First-principles data

Formula; Symmetry; Case; Method; Maximum first-shell bond length around antimony [Å]
K4Cu2AsSb; Amm2; -2% [100] uniaxial strain; HSE06 hybrid DFT; 2.528